According to DFT (PBEsol), Nb10V14GaSn7H2 (Cmmm, orthorhombic) has a calculated density of 8.12 g/cm3, an E_hull (compound itself excluded from the hull) of 58 meV per atom and a density of states at the Fermi level of 1.25 per eV per atom.

At the r²SCAN+U level, the zinc nickel oxide Zn2Ni3O8 (C2/m, monoclinic) shows an electron density-of-states effective mass of 2.9 m_0, a N_C (300 K) of 1.3e+20 cm^-3, a gap to the next-higher conduction band of 0.14 eV, a m_h of 3.0 m_0, a hole density-of-states effective mass of 5.9 m_0 and a hole effective density of states (Nv) at 300 K of 3.6e+20 cm^-3.

According to DFT (r2SCAN), tau-Ni21B6Sb2 has a bulk modulus B of 233 GPa.

At the DFT (r2SCAN) level, GaO (gallium monoxide) (P41212, tetragonal) (T = 300 K) shows a lattice thermal conductivity (κ_l) along [100] of 8.0 W/(m K), a lattice thermal conductivity along the b axis of 8.0 W/(m K) and a κ_lat (c axis) of 11 W/(m K).